First-principles data

When orthorhombic Al$_{5}$P$_{2}$Sb$_{3}$ (space group Imm2, no. 44) is calculated with r2SCAN, the conventional cell volume is 510.4 Å³ and the number of formula units Z is 2.